First-principles data

| Compound | Space group | Functional | Result |
|---|---|---|---|
| monoclinic Al3GaO4 | C2, No. 5 | MS2 | calculated energy gap 2.65 eV |
| triclinic C8H9BrF3NO | P1, No. 1 | r²SCAN+rVV10 | elastic stiffness C45 1.1 GPa; elastic stiffness C46 0.0 GPa; elastic stiffness C56 -1.0 GPa |